DFT results

EuI3 in Cmcm; r2SCAN+rVV10; barrier to sliding 4.26 meV/Å²; barrier to sliding, at the harder gap if there are two 4.26 meV/Å²
HfFrCl14 in P1; r2SCAN+rVV10; field gradient Vzz (Fr) -8.36 ×10²¹ V/m²; field gradient's asymmetry (Fr) 0.39; field gradient Vzz (Hf) -4.44 ×10²¹ V/m²; field gradient's asymmetry (Hf) 0.60; quadrupole coupling size (Hf) 362 MHz; highest NQR line (Hf) 74.6 MHz